DFT results

r2SCAN+rVV10 run on InHfSbS5 (Pnma, #62) finished: density = 4.88 g/cm³, energy above competing phases = 54 meV/atom, cohesive energy = 4.41 eV/atom
r²SCAN run on Am7O12 (americium oxide) (R-3, #148) finished: mean Bader charge (Am) = 2.18 e, mean Bader charge (O) = -1.27 e
r2SCAN+rVV10 with HSE06 band edges run on Rh(110)/rhombohedral LaAlO3(10-14) (remark: this method failed a lab check: a barrier's change between two metals on one substrate) finished: electron barrier = 1.75 eV, hole barrier = 3.50 eV
HSE06+D3(BJ) run on Zr2SSe2Te (P3m1, #156) finished: lowest optical phonon at the zone centre (negative if imaginary) = 34.05 cm⁻¹
r2SCAN+rVV10 run on KCaCl3 (potassium calcium chloride) (Pm-3m, #221) finished: electron effective mass = 0.47 electron masses
GGA-PBEsol run on Zr2AgIn intermetallic (P4/mmm, #123) finished: lowest optical phonon at the zone centre (negative if imaginary) = 96.52 cm⁻¹, resistivity from phonons at 300 K (in the basal plane) = 22.26 μΩ cm, resistivity from phonons at 300 K (along c) = 37.57 μΩ cm, electron-phonon coupling constant λ = 0.434, electrons' mean free path at 300 K = 6.104 nm
PET-OMat-S (machine-learned potential) run on Hf2ZrIr6Pt3 intermetallic (C2/m, #12) finished: lowest optical phonon at the zone centre (negative if imaginary) = 84.41 cm⁻¹
r2SCAN+rVV10 with HSE06 band edges run on GaGeTe on MoSeS finished: electron barrier from the lower sheet into the upper = 0.540 eV